First-principles data

hexagonal PtBaO3 (P6_3mc) by r2SCAN → strongest infrared line wavenumber 480 1/cm, integrated intensity of the strongest infrared absorption band 1283 km/mol, ΣI_IR 2420 km/mol, maximum polar-mode LO frequency ωLO 628 1/cm
rhombohedral Pb3HgSe3Te (R3m), at 2 GPa by PET-OMAD-S (machine-learned potential) → cell volume per atom 25.9 A^3/atom
triclinic Ge7Si25 (P1), Va_{Ge} center, site 1a at 1.0 0.99 0.25 by r²SCAN with HSE06 band edges (remark: further charges may be stable) → (-2/-1) thermodynamic transition level above the valence band edge 0.93 eV, (-2/-1) thermodynamic transition level below the conduction band edge 0.13 eV
monoclinic Mn3Cu2O8 (C2/m), at 600 K by r²SCAN+U → median phonon mean free path for heat conduction 25 nm, median phonon group velocity (heat-carrying modes) 3.8 km/s, κ-weighted median phonon relaxation time 6.3 ps
orthorhombic SbN2F5 (Immm), electron transport by r²SCAN + SOC → S (300 K, doping 1e+18 cm⁻³) -539 μV K⁻¹, S (300 K, doping 1e+19 cm⁻³) -342 μV K⁻¹, S (300 K, doping 1e+20 cm⁻³) -160 μV K⁻¹, S (300 K, doping 1e+21 cm⁻³) -50 μV K⁻¹
triclinic ZrAuF6 (P-1) by r²SCAN+rVV10 (remark: has imaginary modes) → most imaginary phonon frequency -26 1/cm, phonon cutoff frequency 653 1/cm, ωLO,max at Γ 653 1/cm
C12H12N2O8S (P-1) by r²SCAN+rVV10 → N 2p PDOS per atom integrated over occupied states 3.4, barycentre of the filled part of the N 2p band referenced to the valence band edge Ev -6.42 eV, S 3p PDOS per atom integrated over occupied states 1.2, barycentre of the filled part of the S 3p band referenced to the valence band edge Ev -5.66 eV
orthorhombic C7H14INaO6 (C222_1) by r²SCAN+rVV10 → magnitude of the I quadrupole coupling constant 134 MHz, highest pure quadrupole resonance frequency of iodine 38.2 MHz